First-principles data

| Compound | Symmetry | Functional | Remark | Volume of the conventional unit cell [Å³] | Number of atoms in the cell |
|---|---|---|---|---|---|
| CaMn2O5 | Pmmn | SevenNet-l3i5 (machine-learned potential) | not the ground state; doubtful | 175.0 | 16 |